DFT results

crystal	symmetry	functional	electron effective mass in the lightest direction [m0]	heaviest principal electron mass [m0]	electron DOS mass [m0]	interband spacing to the next-higher band at the electron band edge [eV]	smallest splitting between the lowest and next conduction bands near the conduction band minimum [eV]	magnitude of the exchange splitting of the conduction band edge [eV]
YTa3O9	P21/m	a calculation of effective masses (r2SCAN on HSE06's structure, without spin-orbit coupling)	0.64	2.59	1.17	0.29	0.15	0.00